compound	space group	method	lowest optical phonon frequency at Γ (imaginary shown as negative) [cm^-1]
monoclinic AsTe₂	C2/m	r2SCAN meta-GGA	30.05
hexagonal BaCu₂Pt₃	P6/mmm	r2SCAN meta-GGA	72.54